Computed values

orthorhombic Ti3InN (space group Cmcm, no. 63) by r2SCAN -> unscreened plasma energy of free electrons 3.17 eV, least unscreened plasma energy over polarisations 2.30 eV, lowest plasmon 14.62 eV, sunlight absorbed by an opaque piece 47 %, daylight through a 10 nm film 24 %, width of hyperbolic range 0.00 eV